First-principles data

With r2SCAN, we obtain for Ag₂CdSe₄ (I4₁/a) a density of 6.601 g/cm³, a ⟨dNN⟩ of 2.553 Å, a lattice parameter a of 7.100 Å, a length of lattice vector c of 12.86 Å and a mean distance d_avg of the 2 nearest atoms from the Se site of 2.522 Å.
Calculations on Nb₂Fe₉Ni₃P₇ (P6̄) with r2SCAN yield a density of 7.44 g/cm³, a formation energy with respect to competing phases of 11 meV atom⁻¹, an E_coh of 4.90 eV per atom and a Fermi-level density of states of 0.28 per eV per atom.